DFT results

DFT (LDA) gives MgGeP2 (space group I-42d) a cell volume (16 atoms) of 342.2 Å³.
DFT-r2SCAN gives tetragonal Sr2Pt7AlAs3 (space group I-4m2) a volume of the unit cell of 483.3 Å³, a number of atoms in the cell of 26 and a volume per atom of 18.59 Å³.
DFT (LDA) gives trigonal SnSiGe2 (space group P3m1) a unit cell volume of 97.02 Å³ and a number of atoms in the cell of 4.
DFT-PBEsol predicts that monoclinic ZnC4H4Se2S2 (space group C2) has a unit-cell volume of 449.9 Å³ and a number of atoms in the cell of 26.
BEEF-vdW predicts that trigonal SrCaLi2Sn2 (space group P-3m1) has a cell volume of 165.6 Å³ and a number of formula units Z of 1.
r2SCAN+rVV10 predicts that Ba2YInSe5 (space group Cmc21) has a cell volume of 1070 Å³ and a number of formula units Z of 4.
r2SCAN+rVV10 predicts that orthorhombic GeSi3 (space group Pmma) has a unit-cell volume of 330.4 Å³, a number of formula units Z of 4 and a volume per atom of 20.65 Å³.
optB88-vdW predicts that orthorhombic SbB3N4 (space group Imm2) has a volume of the conventional unit cell of 214.8 Å³ and a number of atoms in the cell of 16.
r2SCAN+rVV10 gives GaSiS (space group R-3m) a cell volume V (hexagonal axes) of 383.6 Å³ and a number of atoms in the cell of 18.
PBE+U gives cubic Gd5Ru3Zn2 (space group I2_13) a cell volume V of 907.6 Å³ and a number of atoms in the cell of 40.
DFT-r2SCAN gives monoclinic ScGeBO5 (space group C2/c) a unit-cell volume (Z = 4) of 291.5 Å³.
DFT-r2SCAN gives orthorhombic NaPd3H2 (space group Cmmm) a unit cell volume (Z = 2) of 136.7 Å³ and a volume per atom of 11.39 Å³.
DFT-r2SCAN gives triclinic BiHf15O32 (space group P1) a volume of the conventional unit cell (96 atoms) of 1123 Å³.
DFT-HSE06 gives chalcopyrite AgGaS2 (space group I-42d) a unit cell volume (Z = 4) of 348.3 Å³.
WC gives tetragonal Ti4Ni4In2BiSb (space group I-4) a unit cell volume (24 atoms) of 415.8 Å³.
HSE06+D3 predicts that orthorhombic SiH3Cl (space group Cmc2_1) has a unit cell volume (20 atoms) of 339.4 Å³.
DFT-PBEsol gives monoclinic MgZn3S4 (space group Pm) a conventional cell volume of 160.2 Å³ and a number of formula units Z of 1.
r2SCAN+U gives Cs4Fe3F10 (space group Cmce) a conventional cell volume of 1290 Å³ and a number of atoms in the cell of 68.
SevenNet-0 (machine-learned potential) predicts that cubic ZrB12 (space group Fm-3m) has a cell volume V of 407.4 Å³ and a number of formula units Z of 4.
DFT-r2SCAN predicts that monoclinic Co16Ru47Ga (space group Cm) has a conventional cell volume (128 atoms) of 1636 Å³ and a volume per atom of 12.78 Å³.
DFT (LDA) gives SnS (space group F-43m) a conventional cell volume of 260.1 Å³ and a number of formula units Z of 4.
r2SCAN+U predicts that monoclinic LaCrPO6 (space group Cc) has a unit cell volume (36 atoms) of 418.3 Å³.
r2SCAN+rVV10 gives monoclinic C7H6O4S3 (space group P2_1/c) a volume of the unit cell (80 atoms) of 926.4 Å³.
DFT-r2SCAN gives In2Ga2AlAs5 (space group I-4m2) a cell volume V of 499.0 Å³, a number of formula units Z of 2 and a volume per atom of 24.95 Å³.